Simulation summary

With r2SCAN+D3(BJ), we obtain for Ga₂SSeTe (Pm) (remark: doubtful) an average electron effective mass of 0.36 m0.